First-principles data

Nb4Cu3Rh in Pmmm, no. 47 was studied in SCAN+rVV10 (remark: doubtful: it includes the strain energy of another functional's geometry), where its formation energy equals -0.1 eV/atom. BaSrLiRuO6 in F-43m, no. 216 was studied in PBEsol, where its formation energy equals -2.0 eV/atom. Bi2GeTe4 in R-3m was studied in vdW-DF3-opt2, where its formation energy equals -0.2 eV/atom. When it is measured, the formation enthalpy is -114 kJ/mol. Within PBEsol, K2AsBr5 in C2, no. 5 is found to have a formation energy of -1.2 eV/atom. K2Se2 in P-62m was studied in r2SCAN+rVV10, where its formation energy equals -1.1 eV/atom. K2HgPt(CN)6·2H2O in P21/c was studied in r2SCAN+rVV10, where its formation energy equals -0.3 eV/atom. Within HSE06, Ba2NiPtS6 in P3m1, no. 156 (remark: doubtful: it includes the strain energy of another functional's geometry) is found to have a formation energy of -1.1 eV/atom. Within r2SCAN+rVV10, Ta2IrAl3 in P6_3/mmc, no. 194 is found to have a formation energy of -0.6 eV/atom. C17H15ClCuN2O2 in P-1 was studied in r2SCAN+rVV10, where its formation energy equals -0.2 eV/atom. Within PET-OMat-S (machine-learned potential), Zr4Ni7Ge6 in Im-3m, no. 229 is found to have a formation energy of -0.6 eV/atom. KTaF6 (potassium hexafluorotantalate) in Fm-3m, no. 225 was studied in PET-MAD-S 1.6 (machine-learned potential), where its formation energy equals -3.5 eV/atom. Within BEEF-vdW, IrPtNi3Al5 in P4mm, no. 99 is found to have a formation energy of -0.8 eV/atom. LiMgGaAlPbBi in P3m1, no. 156 was studied in r2SCAN, where its formation energy equals 0.0 eV/atom. CsHf3Sb5 in P6/mmm, no. 191 was studied in r2SCAN, where its formation energy equals -0.4 eV/atom. orthorhombic lithium thioindate was studied in revPBE, where its formation energy equals -0.9 eV/atom. ScZrRuIr in F-43m was studied in PBEsol, where its formation energy equals -0.8 eV/atom. Ta2BSe2 in R-3m was studied in r2SCAN-L (remark: doubtful: it includes the strain energy of another functional's geometry), where its formation energy equals -0.8 eV/atom. Within r2SCAN+U, Sr2NiF6 in P42/mnm is found to have a formation energy of -3.5 eV/atom. Within r2SCAN, TaW in P4/nmm, no. 129 is found to have a formation energy of -0.1 eV/atom. VWCN in P3m1 was studied in r2SCAN, where its formation energy equals -0.7 eV/atom. NaBaAlH6 in Pnma, no. 62 was studied in r2SCAN, where its formation energy equals -0.4 eV/atom. Within PBEsol, IrNiAg2Al6 in Amm2, no. 38 is found to have a formation energy of -0.3 eV/atom. Within r2SCAN, HfTiAsP in P-3m1 is found to have a formation energy of -1.3 eV/atom. Within PET-MAD-S 1.6 (machine-learned potential), PbSi5C3Ge3 in P3m1, no. 156 is found to have a formation energy of 0.3 eV/atom.